Simulation summary

Crystal; Symmetry; Case; Theory; Result
Pu3TeBr7; No. 156; -; r2SCAN+rVV10; "sizes of spin moments (with spin-orbit coupling, Pu) 4.66 μB; net spin moment (with spin-orbit coupling) 14.58 μB per formula unit"
AgCuF6; No. 149; applied [11-20]–[1-100] shear of +3.6%; WC; magnetic moment 0.0 μB per atom